First-principles data

At the DFT (PBEsol) level, O3-ScNaO2 (biaxially strained by -1% in the (0001) plane) shows an ε_⊥ (normal to the (0001) plane) of 0.463 %.

At the DFT (PBEsol) level, rhombohedral Sb in R-3m (-1% biaxial strain in the (0001) plane) shows an ε_⊥ (normal to the (0001) plane) of 1.113 %.

At the DFT (PBEsol) level, hexagonal AuScGe in P63mc (biaxially strained by -1.5% in the (0001) plane) shows an ε_⊥ (normal to the (0001) plane) of 1.244 %.

According to DFT (r2SCAN), trigonal ZrSiC2 in P3m1 (biaxially strained by -3% in the (0001) plane) has an ε_⊥ (normal to the (0001) plane) of 2.740 %.

According to DFT (PBEsol), CaMg2As2 in P-3m1 (-0.75% biaxial strain in the (0001) plane) has an ε_⊥ (normal to the (0001) plane) of 0.465 %.

According to DFT (PBEsol), α-titanium (biaxially strained by +1.6% in the (0001) plane) has an ε_⊥ (normal to the (0001) plane) of -1.327 %.

At the DFT (PBEsol) level, rhombohedral InNaSe2 in R-3m (biaxially strained by -3.6% in the (0001) plane) shows an ε_⊥ (normal to the (0001) plane) of 2.600 %.

According to DFT (PBEsol), SnGeSSe in R3m (+1.5% biaxial strain in the (0001) plane) has an ε_⊥ (normal to the (0001) plane) of -1.721 %.